Computed values

HfTa4C4As (space group #194) / r2SCAN / cell volume V: 250.8 Å³ / number of formula units Z: 2